Formula & Symmetry & Theory & Result \\
\hline
V2Se3S & P-6m2 & r2SCAN+rVV10 & V 3d partial density of states at the Fermi level per eV per V atom 0.14; Se 4p partial density of states at the Fermi level per eV per Se atom 0.031; S 3p partial density of states at the Fermi level per eV per S atom 0.038 \\
MnAu4 & Immm & r2SCAN & Mn 3d partial density of states at the Fermi level per eV per Mn atom 0.18; Au 5d partial density of states at the Fermi level per eV per Au atom 0.060 \\
Au7Ge & #225 & r2SCAN & Au 5d partial density of states at the Fermi level per eV per Au atom 0.077; Ge 4s partial density of states at the Fermi level per eV per Ge atom 0.065; Ge 4p partial density of states at the Fermi level per eV per Ge atom 0.50 \\
Y2Ru3RhSi4 & #115 & r2SCAN & Y 4d partial density of states at the Fermi level per eV per Y atom 0.54; Ru 4d partial density of states at the Fermi level per eV per Ru atom 0.46; Rh 4d partial density of states at the Fermi level per eV per Rh atom 0.21; Si 3p partial density of states at the Fermi level per eV per Si atom 0.17 \\
Zr2AlSi2 & #71 & r2SCAN & Zr 4d partial density of states at the Fermi level per eV per Zr atom 0.74; Al 3p partial density of states at the Fermi level per eV per Al atom 0.11; Si 3p partial density of states at the Fermi level per eV per Si atom 0.13 \\
Sc4SnSiC2 & #187 & r2SCAN & Sc 3d partial density of states at the Fermi level per eV per Sc atom 0.22; Sn 5s partial density of states at the Fermi level per eV per Sn atom 0.033; Sn 5p partial density of states at the Fermi level per eV per Sn atom 0.26; Si 3p partial density of states at the Fermi level per eV per Si atom 0.33; C 2p partial density of states at the Fermi level per eV per C atom 0.012 \\
TbCu2Si2 & I4/mmm & r2SCAN & Tb 5d partial density of states at the Fermi level per eV per Tb atom 0.38; Cu 3d partial density of states at the Fermi level per eV per Cu atom 0.083; Si 3p partial density of states at the Fermi level per eV per Si atom 0.23 \\
Ca3Ir2Zn & #167 & r2SCAN & Ca 3d partial density of states at the Fermi level per eV per Ca atom 0.22; Ir 5d partial density of states at the Fermi level per eV per Ir atom 0.35; Zn 3d partial density of states at the Fermi level per eV per Zn atom 0.014 \\
Ni3SnSb5 & #10 & r2SCAN & Ni 3d partial density of states at the Fermi level per eV per Ni atom 0.33; Sn 5s partial density of states at the Fermi level per eV per Sn atom 0.052; Sn 5p partial density of states at the Fermi level per eV per Sn atom 0.25; Sb 5s partial density of states at the Fermi level per eV per Sb atom 0.050; Sb 5p partial density of states at the Fermi level per eV per Sb atom 0.31 \\
Pd5ZnAl6 & #10 & r2SCAN & Pd 4d partial density of states at the Fermi level per eV per Pd atom 0.16; Zn 3d partial density of states at the Fermi level per eV per Zn atom 0.010; Al 3p partial density of states at the Fermi level per eV per Al atom 0.26 \\
Au3In2Ga & Cmcm & r2SCAN & Au 5d partial density of states at the Fermi level per eV per Au atom 0.084; In 5s partial density of states at the Fermi level per eV per In atom 0.11; In 5p partial density of states at the Fermi level per eV per In atom 0.41; Ga 4s partial density of states at the Fermi level per eV per Ga atom 0.091; Ga 4p partial density of states at the Fermi level per eV per Ga atom 0.39 \\
WFeRh2 & #139 & r2SCAN & W 5d partial density of states at the Fermi level per eV per W atom 0.56; Fe 3d partial density of states at the Fermi level per eV per Fe atom 0.75; Rh 4d partial density of states at the Fermi level per eV per Rh atom 0.34 \\
Ti4Se5S & #12 & r2SCAN & Ti 3d partial density of states at the Fermi level per eV per Ti atom 0.78; Se 4p partial density of states at the Fermi level per eV per Se atom 0.14; S 3p partial density of states at the Fermi level per eV per S atom 0.020 \\
La5Au4Zn & P4/mmm & r2SCAN & La 5d partial density of states at the Fermi level per eV per La atom 1.06; La 4f partial density of states at the Fermi level per eV per La atom 0.12; Au 5d partial density of states at the Fermi level per eV per Au atom 0.090; Zn 3d partial density of states at the Fermi level per eV per Zn atom 0.020 \\
Y8As4S3 & #12 & r2SCAN & Y 4d partial density of states at the Fermi level per eV per Y atom 0.71; As 4s partial density of states at the Fermi level per eV per As atom 0.003; As 4p partial density of states at the Fermi level per eV per As atom 0.086; S 3p partial density of states at the Fermi level per eV per S atom 0.070 \\
Y2MgCoC & #123 & r2SCAN & Y 4d partial density of states at the Fermi level per eV per Y atom 0.75; Co 3d partial density of states at the Fermi level per eV per Co atom 0.48; C 2p partial density of states at the Fermi level per eV per C atom 0.16 \\